DFT results

According to r2SCAN meta-GGA, Cu4 Ga3 La2 Mg1 in P4̄m2 has an unscreened Drude plasma energy of 3.96 eV, a minimum unscreened ħω_p over polarizations of 3.26 eV, a position of the lowest plasmon resonance of 12.82 eV, a plasmonic figure of merit −ε′/ε″ at 633 nm of 0.45, a solar absorptance of an opaque sample of 37 % and a T_vis of a 10 nm film of 34 %. At the r2SCAN0 level, NZP-type RbTi₂(PO₄)₃ shows an isotropic shear modulus of 67.5 GPa, an isotropic Young's modulus of 175 GPa, an orientation-averaged Poisson's ratio of 0.292, a single-crystal elastic constant C11 of 195 GPa, a single-crystal elastic constant C12 of 80.8 GPa and a single-crystal elastic constant C13 of 120 GPa. At the r2SCAN meta-GGA level, In1 N2 S1 Ti4 in P6̄m2 shows a root-mean-square Fermi velocity of 0.36 ×10⁶ m/s, an electron–phonon coupling-weighted log-average phonon energy ħω_log of 31 meV, an α²F(ω)/ω-weighted RMS phonon energy of 38 meV, an Eliashberg function moment 2∫ω α²F(ω) dω of 610 meV², a phonon energy ħω where cumulative λ(ω) reaches λ/2 of 31 meV and a high-energy cut-off of the phonon spectrum of 71 meV. At the r2SCAN meta-GGA level, Cu1 Mg1 Zn1 in Imma (remark: metallic, and in good metals electrons carry most of the heat) shows an electronic thermal conductivity κ_e at 300 K estimated using the Wiedemann-Franz law of 140 W m⁻¹ K⁻¹, a ratio of bulk to shear moduli (K/G) of 1.54, a longitudinal elastic wave velocity (v_l) of 5.49 km s⁻¹, a shear sound velocity of 3.24 km s⁻¹, a v_m of 3.59 km s⁻¹, a Debye temperature T_D of 435 K and an amorphous limit of the lattice thermal conductivity of 1.1 W m⁻¹ K⁻¹. At the r2SCAN meta-GGA level, As1 Bi1 O4 in I4₁/a (temperature: 300 K) shows an a-axis lattice thermal conductivity of 2.9 W m⁻¹ K⁻¹, a κ_lat (b axis) of 2.9 W m⁻¹ K⁻¹ and a lattice thermal conductivity along [001] of 2.0 W m⁻¹ K⁻¹. At the r2SCAN meta-GGA level, Cd1 La2 O2 S2 in P4₂/nmc shows a V/N of 20.8 Å³/atom. At the r2SCAN with HSE06 band edges level, an O vacancy (VO) in H1 O4 Rb1 S1 in Pc (at (0.5, 0.19, 0.08) on Wyckoff site 2a, growth optimized to form this defect) (remark: further charges may be stable) shows a defect formation energy of the +2 charge state for E_F at the valence band edge of -1.84 eV, a defect formation energy of the +1 charge state for E_F at the valence band edge of -0.89 eV and a defect formation energy of the 0 charge state for E_F at the valence band edge of 0.69 eV. According to r2SCAN meta-GGA, Cu1 Rh4 Ta3 in Pmma has a n(Ta 5d) per atom summed over filled states of 3.9, a band center ε_5d − E_F of occupied Ta states of -2.96 eV, a n(Rh 4d) per atom summed over filled states of 8.3, a band center ε_4d − E_F of occupied Rh states of -3.14 eV, a n(Cu 3d) per atom summed over filled states of 9.7 and a band center ε_3d − E_F of occupied Cu states of -3.01 eV. According to r2SCAN meta-GGA, F4 Sb1 Tl1 in P2₁/c (remark: without LO-TO splitting) has a highest-frequency Γ mode without LO–TO splitting of 554 cm-1. At the HSE06 hybrid DFT level, Eu1 H2 O4 Sn2 in P2₁ shows a theoretical direct band gap of 0.51 eV. According to r2SCAN+rVV10, Cu3 Sb1 Te4 in I4̄2m has a band center ε_5s − E_F of occupied Te states of -11.83 eV, a n(Te 5p) per atom summed over filled states of 4.5 and a band center ε_5p − E_F of occupied Te states of -3.44 eV. According to r2SCAN meta-GGA, the (1 0 0) surface of ordered Mg₀.₅Zn₀.₅Te in I4̄2d has a surface formation energy of 0.45 J/m^2.